Computed values

- Ba2TmCu4O8 (Cmmm): r²SCAN stiffness matrix element C11 295 GPa, stiffness matrix element C12 77.4 GPa, stiffness matrix element C13 115 GPa, stiffness matrix element C22 150 GPa, stiffness matrix element C23 55.5 GPa, stiffness matrix element C33 204 GPa
- C54 TiSi₂, +2.4% [001] uniaxial strain, lateral dimensions fixed: r²SCAN electron-phonon mass enhancement parameter λ 0.311, electron mean free path λ (300 K) 10.81 nm
- InAl₄SbAs₄ (#160), (112̄0) in-plane biaxial strain of +1%: PET-OMAD-S (machine-learned potential) lowest q = 0 optical phonon frequency ν_opt (minus sign if imaginary) 36.29 cm^-1
- tetragonal AlGaAs₂(100) [zincblende (110)] deposited on monoclinic Ba₃As₁₄(010): r2SCAN+rVV10 with HSE06 band edges VBM of AlGaAs₂ relative to Ba₃As₁₄ 0.000666 eV, CBM of AlGaAs₂ relative to Ba₃As₁₄ -0.00768 eV
- Co3CuAl4 (P4/mmm): r²SCAN first-neighbor distance r(Co–Al) 2.44 Å, first-neighbor distance r(Cu–Al) 2.56 Å
- RhPt₃ (#47): r²SCAN molecular-field ordering temperature 525 K, Curie–Weiss temperature 466 K, magnon bandwidth W 845 meV
- Sc2V2SnGe (I4mm), double counting: fixed, bands: r2scan, kelvin: 600: r2SCAN+DMFT at 600 K with a fixed double counting, paramagnetic PM-state E_gap (DMFT) 0.0 eV, mass renormalisation factor within DMFT 1.50, linear specific-heat coefficient γ (DMFT, per f.u.) 22.6 mJ/(mol K²), largest long-lived local moment along one axis in paramagnetic DMFT 0.70 μ_B, largest DMFT instantaneous on-site magnetic moment (z component) 2.02 μ_B
- CaUO₄ (#65): r²SCAN formation energy per atom -3.4 eV per atom; vs experiment: CaUO4 (R-3m): formation enthalpy -478.4 kcal/mol (298 K)
- Ba2TiO4 (P21/c), holes: r2SCAN + SOC peak relaxation-time-normalized power factor at 300 K 5.4 ×10¹⁰ W/(m K² s), peak relaxation-time-normalized power factor at 600 K 7.8 ×10¹⁰ W/(m K² s)
- La₂O₂(CO₃) (#40): r²SCAN ratio of bulk to shear moduli (K/G) 2.60, longitudinal wave speed cL 5.71 km/s, shear sound velocity 2.88 km/s, average sound velocity 3.23 km/s, Debye temperature 395 K, minimum lattice contribution to the thermal conductivity 1.1 W m⁻¹ K⁻¹
- LiNdP₄O₁₂ (#15): r²SCAN ratio of bulk to shear moduli (K/G) 1.63, longitudinal wave speed cL 5.62 km/s, shear sound velocity 3.27 km/s, average sound velocity 3.62 km/s, Debye temperature 462 K, minimum lattice contribution to the thermal conductivity 1.2 W m⁻¹ K⁻¹
- Zr₃Co₈Ir (#160): r²SCAN magnetization 0.78 T, degree of spin polarisation at the Fermi energy -37 %
- HgBeTe2 (I-42d), (101) surface, ending in half a plane of Te over Hg, from the bulk band edges: r2SCAN+rVV10 CBM depth below vacuum 4.1 eV
- C₁₅H₁₀BrNO₂ (#9): r2SCAN + SOC energy separation of the spin-split valence bands 1 meV, conduction-electron spin splitting 0.00 meV
- tetragonal SnO(001)/monoclinic AlGa₃N₄(010) [wurtzite (11-20)] interface: r2SCAN+rVV10 work of separation W_sep 0.850 J m-2, shortest film–substrate distance 2.73 Å, interface dipole Δ -1.08 eV
- BaIr₂P₂ (#139): PBEsol + SOC median phonon energy weighted by contribution to the resistivity at 77 K 9.5 meV